First-principles data

With r2SCAN+rVV10, we obtain for Ca2Sb2S5 in P21/c an average Bader charge of Ca of 1.54 e, an average Bader charge of Sb of 1.23 e and an average Bader charge of S of -1.11 e.
Calculations on the (010) facet of monoclinic Nb<sub>2</sub>FeO<sub>6</sub> in #12 (5.6 Å thin film) with HSE06 hybrid DFT yield a surface EA of 2.70 eV.
With r2SCAN meta-GGA, we obtain for monoclinic SnBa<sub>4</sub>P in #15 an energy above the ground-state hull of 68 meV per atom, a cohesive energy of the solid of 3.30 eV/atom, a ρ of 4.08 g/cm^3 and a formation energy E<sub>f</sub> calculated with spin–orbit coupling (SOC) of -0.837 eV/atom.
With r2SCAN+rVV10, we obtain for orthorhombic Ba<sub>2</sub>GeS<sub>4</sub> in #40 an energy above the ground-state hull of 50 meV per atom, a cohesive energy of the solid of 4.66 eV/atom and a ρ of 3.95 g/cm^3. Measurements on Ba2GeS4 (orthorhombic, Pnma) find a density of 4.15 g/cm³.
Calculations on cubic Y<sub>6</sub>CaS<sub>8</sub> in #225 with HSE06 hybrid DFT yield a computed E<sub>gap</sub> of 0.00 eV.
Calculations on orthorhombic ZnGeAsP in #24 with r2SCAN meta-GGA yield a binding energy E<sub>b</sub> of the Frohlich hole polaron of 5 meV and a binding energy E<sub>b</sub> of the Frohlich electron polaron of 4 meV.
With r2SCAN with HSE06 band edges, we obtain for Cu<sub>Be</sub> in B3 BeTe (under the most favorable growth conditions for the defect) an E<sub>f</sub>(q = 0, E<sub>F</sub> = E<sub>VBM</sub>) of 0.77 eV and an E<sub>f</sub>(q = -1, E<sub>F</sub> = E<sub>VBM</sub>) of 1.25 eV.
With HSE06 + SOC, we obtain for the ZnSSe (Se content 68.75%)/ZnCdS (Zn content 75%) interface grown on ZnS<sub>0.3125</sub>Se<sub>0.6875</sub>(001) a conduction band discontinuity ΔE<sub>c</sub> (positive if higher in the second layer) of -0.194 eV, a valence band discontinuity ΔE<sub>v</sub> (positive if higher in the first layer) of 0.479 eV, a computed band gap E<sub>g</sub> of the first layer of 2.560 eV and a computed band gap E<sub>g</sub> of the second layer of 2.845 eV.
With r2SCAN+rVV10, we obtain for tetragonal Bi<sub>2</sub>Ca<sub>4</sub>O in #139 a highest linear electro-optical (Pockels) coefficient of 0.00 pm/V, a (n³r)_max of 0.00 pm/V and a highest n³r normalized by the relative permittivity in the field direction of 0.00 pm/V.
Calculations on TaO2At in Cmcm with HSE06 hybrid DFT yield a computed direct band gap of 1.32 eV, a computed E<sub>g</sub> (with SOC) of 0.81 eV and a computed min. direct gap (incl. SOC) of 0.81 eV.
Calculations on orthorhombic RuCrAs<sub>2</sub> in #31 with r2SCAN meta-GGA yield a magnetisation μ<sub>0M</sub> of 0.51 T and a spin polarization at the Fermi level of -15 %.
With TPSS, we obtain for orthorhombic AlCsSe<sub>2</sub> in #71 (under 8 GPa pressure) a computed min. direct gap of 2.984 eV.